Computed values

* Rb2LiCuCl6 in Fm-3m: HSE06 hybrid DFT computed minimum direct band gap 1.36 eV